Calculated properties

uranium trisilicide in Pm$\bar{3}$m, no. 221 by OFR2 → μ$_{spin}$(U) 0.00 μ_B